{"compound": "Ba9Ge4O", "space_group": "I4/m", "system": "for T = 300 K", "method": "r2SCAN", "median free path of the heat carriers [nm]": 19, "median group velocity of heat-carrying phonons [km/s]": 1.5, "median phonon scattering time for heat-carrying modes [ps]": 9.8}